[r2SCAN meta-GGA] zircon (ZrSiO4), oxygen–silicon divacancy (remark: v_O–v_Si can rearrange into a lower defect; v_Si can rearrange into a lower defect): pair binding energy (positive = bound) for V_O[2+] + V_Si[4-] → (V_O-V_Si)[2-] = 5.67 eV, pair binding energy (positive = bound) for V_O[1+] + V_Si[4-] → (V_O-V_Si)[3-] = 3.51 eV